Computed values

tetragonal Ge1 O8 Sn3 in I4̄2m | revPBE | conventional cell volume: 280.8 Å³ | number of formula units Z: 2 | volume per atom: 11.70 Å³
monoclinic Cu1 Ga1 Hg2 Mg1 Te5 in C2 | r²SCAN | cell volume: 1269 Å³ | number of atoms in the cell: 40
orthorhombic Sr₃Ni₂CmO₈ in Amm2 | r2SCAN+U | conventional cell volume: 353.4 Å³ | number of atoms in the cell: 28
monoclinic Mo1 Te4 V1 in Cm | r2SCAN+D3(BJ) | unit cell volume: 295.0 Å³ | number of formula units Z: 2
orthorhombic Zn1 Zr3 in Pmmn | r²SCAN | cell volume V (Z = 2): 166.0 Å³
Ni2Ge in Pnma | GGA-PBE | unit cell volume: 144.0 Å³ | number of formula units Z: 4
YTaN2O in Pmc21 | LAK | volume of the unit cell: 134.2 Å³ | number of formula units Z: 2 | volume per atom: 13.42 Å³
orthorhombic Al1 Bi2 Se4 in Pbam | SG4 | unit cell volume: 346.3 Å³ | number of formula units Z: 2
tetragonal Be1 Pb3 S4 in I4̄2m | AM05 | unit cell volume (16 atoms): 454.4 Å³ | volume per atom: 28.40 Å³
CdPb2S2Se in I4/mmm | PET-OMAD-S (machine-learned potential) | conventional cell volume: 295.0 Å³ | number of formula units Z: 2
TiSe2 in Pbca | GGA-PBEsol | volume of the unit cell (24 atoms): 465.2 Å³ | volume per atom: 19.38 Å³
orthorhombic Ru1 Si1 Ti1 in Pnma | GGA-PBEsol | unit-cell volume: 170.1 Å³ | number of formula units Z: 4 | volume per atom: 14.17 Å³
orthorhombic Pb4 S1 Se4 Sr1 in Immm | BEEF-vdW | volume of the unit cell: 609.8 Å³ | number of formula units Z: 2
monoclinic Ba1 Ge1 O3 in P2₁/c | r²SCAN | volume of the unit cell: 664.8 Å³ | number of formula units Z: 8 | volume per atom: 16.62 Å³
CdSiN2 in R3m | GGA-PBEsol | unit cell volume (hexagonal axes, 12 atoms): 145.4 Å³ | volume per atom: 12.12 Å³
LaZr3 in Cmmm | HSE | unit cell volume (8 atoms): 204.9 Å³
Cs2Ga2As2O in C2/m | SCAN+rVV10 | unit-cell volume: 366.6 Å³ | number of formula units Z: 2 | volume per atom: 26.18 Å³
hexagonal Al6 Ga2 Ir1 in P6̄2m | r²SCAN | volume of the unit cell (Z = 1): 147.9 Å³
tetragonal Ba1 La5 S8 in I4̄ | r²SCAN | unit cell volume: 694.7 Å³ | number of formula units Z: 2
monoclinic Mo1 Si4 W1 in C2/m | PET-MAD-S 1.6 (machine-learned potential) | volume of the conventional unit cell: 319.4 Å³ | number of formula units Z: 4
Li4SrP2 in R-3m | r²SCAN | cell volume V (hexagonal axes): 372.0 Å³ | number of atoms in the cell: 21
orthorhombic O4 Si1 Sn1 in C222₁ | GGA-PBEsol | unit-cell volume: 389.8 Å³ | number of formula units Z: 4
Ge3Bi2Se6 in R3m | rev-vdW-DF2 | unit cell volume (hexagonal axes): 850.5 Å³ | number of atoms in the cell: 33 | volume per atom: 25.77 Å³
Si2Se3 in P-1 | r2SCAN+rVV10 | conventional cell volume: 1157 Å³ | number of formula units Z: 8
tetragonal As1 B2 P1 in I4̄2d | GGA-PBEsol | unit cell volume (16 atoms): 199.9 Å³
Cu4In4Se5S3 in Imm2 | GGA-PBEsol | cell volume: 730.5 Å³ | number of formula units Z: 2 | volume per atom: 22.83 Å³
rocksalt SnSe | DFT-LDA | unit cell volume (8 atoms): 205.3 Å³
trigonal ordered ZrS₀.₅Se₁.₅ in P3m1 | GFN1-xTB (tight binding) (remark: doubtful: it relaxed to a cell whose proportions differ from the given one's by over 8%) | cell volume V (6 atoms): 138.8 Å³
fcc PtH | GGA-PBE | cell volume V: 73.98 Å³ | number of atoms in the cell: 8 | volume per atom: 9.248 Å³
rhombohedral Co11 Ge5 Mn4 in R3̄m | GGA-PBE | cell volume V (hexagonal axes, Z = 3): 703.2 Å³
orthorhombic As1 Bi1 Cs1 Pd1 Rb1 in Amm2 | DFT-LDA | conventional cell volume (20 atoms): 656.7 Å³
tetragonal In1 N4 Sc2 Y1 in I4/mmm | revPBE | unit cell volume: 208.2 Å³ | number of atoms in the cell: 16 | volume per atom: 13.01 Å³